Simulation summary

Compound & Symmetry & System & Theory & Remark & Result \\
\hline
MgNi4Zn8 & I4/mmm & - & r2SCAN, for the best-conducting or the mean polarisation & - & lowest plasmon energy for the electric field along the most conductive direction or averaged over directions 12.88 eV \\
MgSiAsP & I212121 & - & r2SCAN & - & specific heat capacity at constant volume cV (T = 298 K) 0.541 J/(g K) \\
tetragonal SiTe₂ & I4̄2d & - & r2SCAN+rVV10 shifted to the HSE06 gap & - & computed optical absorption onset relative to Eg 0.84 eV; threshold energy for direct absorption of 10 per micrometer 2.67 eV; optical absorption coefficient for vertical transitions at a wavelength of 589 nm 0.00 per μm; ideal PCE at 0.5 μm absorber thickness (direct transitions only) 9.3 % \\
Mn5Co & P4/mmm & - & r2SCAN & - & imaginary dielectric function ε2 (interband only) at 3 eV 16; imaginary dielectric function ε2 (interband only) at 5 eV 9.0 \\
tetragonal MgFeRu₂C & P4/mmm & - & r2SCAN with spin–orbit coupling & - & local orbital moment on Fe for spin quantisation along the a axis 0.046 μB \\
tetragonal Nb₅Fe & P4/mmm & ε_biax = -0.8% in the (001) plane & HISS & - & density of states N(E) averaged over approximately EF ± 0.2 eV 0.731 states/eV per atom; spin polarization near the Fermi level 14.61 %; largest on-site spin moment 2.840 μB; energy relative to the unstrained structure 1.598 meV per atom; avg. in-plane stress (+ = tension) -1.939 GPa \\
orthorhombic K₂Te₃ & Pnma & Se_Te defect, 4c site (0.02, 0.25, 0.7), most favorable growth conditions for this defect & r2SCAN+rVV10 with HSE06 band edges & - & defect formation energy at the valence band maximum (q = 0) 0.10 eV; defect formation energy at the valence band maximum (q = -1) 1.57 eV \\
hexagonal Ti₆AuSb₂ & P6̄2m & - & r2SCAN & - & DOS at the Fermi level (SOC included) 0.74 per eV per atom \\
monoclinic La₂PtSi₂ & C2/m & (010)-oriented surface, 4.3 Å thick layer & TM & doubtful: it includes the strain energy of another functional's geometry & E_surf 1.4 J m-2 \\
monoclinic Cs₄SBrF & P2₁/m & - & r2SCAN+rVV10 & - & heat of formation -1.9 eV/atom \\
double perovskite Ba₂InTaO₆ & - & In_Ba defect & r2SCAN with HSE06 band edges & further charges may be stable & E(+/-) - E_VBM 2.44 eV; E_CBM - E(+/-) 3.44 eV; E(-/3-) - E_VBM 5.20 eV; E_CBM - E(-/3-) 0.68 eV \\
La₂Zr₂O₇ pyrochlore & - & temperature: 300, mass of: La, mass: 55.0 & Boltzmann equation in r2SCAN, with La's mass set to 55 & - & average lattice thermal conductivity at 300 K (BTE, r2SCAN) with the atomic mass of one element changed 3.40 W/(m K); largest principal value of the r2SCAN BTE lattice thermal conductivity tensor at 300 K with the mass of one element artificially altered 3.40 W/(m K); lattice thermal conductivity along the least conductive direction at 300 K (BTE, r2SCAN, one element's atomic mass modified) 3.40 W/(m K); lattice thermal conductivity anisotropy κ_max/κ_min at 300 K with one element's mass changed (BTE, r2SCAN) 1.00; direction-averaged κL at 300 K without isotope scattering (r2SCAN phonon BTE, modified atomic mass for one element) 3.41 W/(m K); mean relative phonon linewidth at 300 K (BTE, r2SCAN, one element's mass changed) 4.81 % \\
Li8Pb3 & R-3m & electrons & HSE06 with spin–orbit coupling & - & thermopower at 900 K for a doping level of 1e+18 cm⁻³ 5 μV/K; thermopower at 900 K for a doping level of 1e+19 cm⁻³ 5 μV/K; thermopower at 900 K for a doping level of 1e+21 cm⁻³ 7 μV/K \\
monoclinic Y₃Pt₄Ge₂ & C2/m & - & r2SCAN & - & C_abs/V of a small sphere in water (400–700 nm) 20 μm²/μm³; C_abs/V of a small sphere in water (700–1350 nm) 5.6 μm²/μm³ \\
monoclinic Ba₂WO₃F₄ & Cc & Hᵢ defect & r2SCAN with HSE06 band edges & - & number of singly occupied orbitals in the +1 charge state 0.00; number of singly occupied orbitals in the 0 charge state 1 \\
hexagonal CaMn₆P₄ & P6̄m2 & - & HSE06 & - & computed band gap 0.0 eV \\